DFT results

C16H16BrF3O2 (space group P21) was studied in r2SCAN+rVV10, where its average volume per atom equals 9.4 Å^3/atom.